Computed values

We ran r2SCAN on InAlP$_2$ (space group P$\bar{4}$m2, tetragonal) and found that its thermal pressure at 300 K (a) is 0.99 MPa/K, its thermal pressure at 300 K (b) is 0.99 MPa/K and its thermal pressure at 300 K (c) is 1.0 MPa/K.